DFT results

Y4Al2O9 (space group P21/c), Al vacancy, site 4e at 0.22 0.18 0.63 by r2SCAN with HSE06 band edges (remark: further charges may be stable) → (0/3−) level relative to the valence band maximum 2.46 eV, (0/3−) level's depth below the conduction band minimum 3.57 eV